DFT results

Calculations on N_S in InAsS₃ (Cmc2₁) (at (0, 0.08, 0.34), Wyckoff 4a) with r2SCAN+rVV10 with HSE06 band edges yield an acceptor level (0/-1) above E_v of 0.01 eV and an acceptor level (0/-1) below E_c of 1.49 eV.

With r2SCAN with HSE06 band edges, we obtain for interstitial Ru in wurtzite GaN (P63mc) a triple donor level (+3/+2) above E_v of 0.15 eV, a triple donor level (+3/+2) below E_c of 3.05 eV, a double donor level (+2/+1) above E_v of 2.40 eV, a double donor level (+2/+1) below E_c of 0.80 eV, a donor level (+1/0) above E_v of 2.59 eV and a donor level (+1/0) below E_c of 0.61 eV.